First-principles data

compound & symmetry & method & mean distance from the Ge site to its first shell of neighbours [Å] \\
\hline
La3Al15Ge5O37 & Cc & hybrid DFT (HSE06) & 1.889 \\